Computed values

DFT-PBEsol predicts that rock-salt scandium nitride has a conventional cell volume of 89.34 Å³ and a number of formula units Z of 4.

DFT-PBEsol gives Ti4Al2CN (#162) a conventional cell volume of 318.7 Å³ and a number of formula units Z of 3.

DFT (r2SCAN) predicts that BaCaPd4As4 (#139) has a conventional cell volume of 413.5 Å³ and a number of atoms in the cell of 20.

hybrid DFT (HSE06) gives Cd3Zn3S2Se4 (#156) a conventional cell volume (Z = 1) of 298.5 Å³ and a volume per atom of 24.88 Å³.

DFT-PBEsol predicts that SnGeC6 (#156) has a conventional cell volume of 77.00 Å³ and a number of formula units Z of 1.

DFT (LDA) predicts that MoRh2Al (P4/mmm) has a conventional cell volume (Z = 1) of 53.70 Å³.

DFT (r2SCAN) predicts that Ce2AlB9 (Cmmm) has a conventional cell volume of 559.7 Å³, a number of atoms in the cell of 48 and a volume per atom of 11.66 Å³.

DFT (LDA) predicts that NbCdBr4 (C2/m) has a conventional cell volume (Z = 2) of 304.1 Å³.

r2SCAN+U gives Nd3FeO6 (#36) a conventional cell volume of 600.8 Å³ and a number of formula units Z of 4.

PET-OMAD-S (machine-learned potential) gives ordered AlP0.6Sb0.4 (#160) a conventional cell volume (hexagonal axes, 30 atoms) of 707.5 Å³ and a volume per atom of 23.58 Å³.

DFT (r2SCAN) predicts that Cs5SiBiAs2 (#62) has a conventional cell volume (36 atoms) of 1526 Å³.

DFT (r2SCAN) gives NaLi2PBr6 (#148) a conventional cell volume (hexagonal axes, 30 atoms) of 788.4 Å³.